First-principles data

We ran r2SCAN on Hf6Rh5Pd (space group Immm) and found that its intraband plasma frequency is 4.61 eV, its root-mean-square Fermi velocity is 4.72 ×10⁵ m/s, its resistivity–mean free path product (ρλ) is 11.5 ×10⁻¹⁶ Ω m², its minimum plasma frequency is 3.71 eV, its maximum plasma frequency is 5.87 eV and its ρ0λ along the best axis is 7.24 ×10⁻¹⁶ Ω m².
When Y2Pt4CuAs3 (space group P-4m2) is calculated with r2SCAN, the intraband plasma frequency is 3.63 eV, the root-mean-square Fermi velocity is 4.44 ×10⁵ m/s, the resistivity–mean free path product (ρλ) is 18.1 ×10⁻¹⁶ Ω m², the minimum plasma frequency is 2.70 eV, the maximum plasma frequency is 4.01 eV and the ρ0λ along the best axis is 15.2 ×10⁻¹⁶ Ω m².
When BaPd2BiSb (space group P21/m) is calculated with r2SCAN+rVV10, the intraband plasma frequency is 3.91 eV, the root-mean-square Fermi velocity is 5.36 ×10⁵ m/s, the resistivity–mean free path product (ρλ) is 18.8 ×10⁻¹⁶ Ω m², the minimum plasma frequency is 1.94 eV, the maximum plasma frequency is 4.60 eV and the ρ0λ along the best axis is 13.8 ×10⁻¹⁶ Ω m².
When Ti5Rh3 (space group P4/mmm) is calculated with r2SCAN, the intraband plasma frequency is 3.38 eV, the root-mean-square Fermi velocity is 3.12 ×10⁵ m/s, the resistivity–mean free path product (ρλ) is 14.6 ×10⁻¹⁶ Ω m², the minimum plasma frequency is 1.73 eV, the maximum plasma frequency is 3.95 eV and the ρ0λ along the best axis is 10.9 ×10⁻¹⁶ Ω m².
When Rh4AgZn5 (space group P4/mmm) is calculated with r2SCAN, the intraband plasma frequency is 5.65 eV, the root-mean-square Fermi velocity is 6.97 ×10⁵ m/s, the resistivity–mean free path product (ρλ) is 11.3 ×10⁻¹⁶ Ω m², the minimum plasma frequency is 4.52 eV, the maximum plasma frequency is 6.13 eV and the ρ0λ along the best axis is 9.20 ×10⁻¹⁶ Ω m².
When Sc3ZrTi2N6 (space group C2/m) is calculated with r2SCAN, the intraband plasma frequency is 5.51 eV, the root-mean-square Fermi velocity is 6.41 ×10⁵ m/s, the resistivity–mean free path product (ρλ) is 10.8 ×10⁻¹⁶ Ω m², the minimum plasma frequency is 5.33 eV, the maximum plasma frequency is 5.63 eV and the ρ0λ along the best axis is 10.5 ×10⁻¹⁶ Ω m².
We ran r2SCAN on ScHfAg (space group Cmcm) and found that its intraband plasma frequency is 3.18 eV, its root-mean-square Fermi velocity is 3.17 ×10⁵ m/s, its resistivity–mean free path product (ρλ) is 17.0 ×10⁻¹⁶ Ω m², its minimum plasma frequency is 2.32 eV, its maximum plasma frequency is 3.57 eV and its ρ0λ along the best axis is 13.0 ×10⁻¹⁶ Ω m².
When Ba3Ca2Mg3 (space group Immm) is calculated with r2SCAN, the intraband plasma frequency is 2.53 eV, the root-mean-square Fermi velocity is 3.73 ×10⁵ m/s, the resistivity–mean free path product (ρλ) is 31.7 ×10⁻¹⁶ Ω m², the minimum plasma frequency is 2.20 eV, the maximum plasma frequency is 3.00 eV and the ρ0λ along the best axis is 23.2 ×10⁻¹⁶ Ω m².
We ran r2SCAN on La2MgPd4Zn3 (space group P-4m2) and found that its intraband plasma frequency is 4.35 eV, its root-mean-square Fermi velocity is 5.77 ×10⁵ m/s, its resistivity–mean free path product (ρλ) is 15.7 ×10⁻¹⁶ Ω m², its minimum plasma frequency is 4.27 eV, its maximum plasma frequency is 4.39 eV and its ρ0λ along the best axis is 15.0 ×10⁻¹⁶ Ω m².
We ran r2SCAN on Ca2Cu3Ga2 (space group C2/m) and found that its intraband plasma frequency is 4.12 eV, its root-mean-square Fermi velocity is 5.70 ×10⁵ m/s, its resistivity–mean free path product (ρλ) is 18.3 ×10⁻¹⁶ Ω m², its minimum plasma frequency is 2.58 eV, its maximum plasma frequency is 5.50 eV and its ρ0λ along the best axis is 11.6 ×10⁻¹⁶ Ω m².
When Ba4InGa3 (space group Pmm2) is calculated with r2SCAN, the intraband plasma frequency is 2.42 eV, the root-mean-square Fermi velocity is 3.24 ×10⁵ m/s, the resistivity–mean free path product (ρλ) is 28.9 ×10⁻¹⁶ Ω m², the minimum plasma frequency is 1.69 eV, the maximum plasma frequency is 2.97 eV and the ρ0λ along the best axis is 20.1 ×10⁻¹⁶ Ω m².
We ran r2SCAN on Mg4ZnSn3 (space group P4/mmm) and found that its intraband plasma frequency is 8.52 eV, its root-mean-square Fermi velocity is 13.0 ×10⁵ m/s, its resistivity–mean free path product (ρλ) is 9.37 ×10⁻¹⁶ Ω m², its minimum plasma frequency is 6.40 eV, its maximum plasma frequency is 9.40 eV and its ρ0λ along the best axis is 8.03 ×10⁻¹⁶ Ω m².